First-principles data

Ti2V2C3 (R-3m, #166)
functional: r2SCAN meta-GGA
unit-cell volume (hexagonal axes, 21 atoms): 219.9 Å³
volume per atom: 10.47 Å³

CaMg3La2Ni4 (C222, #21)
functional: MACE-MPA-0 (machine-learned potential)
conventional cell volume (Z = 2): 420.4 Å³
volume per atom: 21.02 Å³

BaWP2O8 (C2/m)
functional: DFT (PBEsol)
volume of the conventional unit cell (Z = 2): 343.6 Å³
volume per atom: 14.32 Å³

MgZnSe2 (Cm)
functional: WC
unit cell volume: 399.2 Å³
number of formula units Z: 4

FeGaSn (F-43m, #216)
functional: DFT (PBEsol)
remark: not the ground state; doubtful
volume of the unit cell: 203.4 Å³
number of atoms in the cell: 12
volume per atom: 16.95 Å³

Ca8Ir2Cu (Cm)
functional: r2SCAN meta-GGA
volume of the unit cell (Z = 2): 649.2 Å³
volume per atom: 29.51 Å³

orthorhombic LuFeO3 (Pnma, #62)
functional: HSE06 hybrid DFT
cell volume (20 atoms): 220.7 Å³

rock salt InP
functional: PET-OMAD-S (machine-learned potential)
volume of the unit cell: 162.9 Å³
number of formula units Z: 4
volume per atom: 20.36 Å³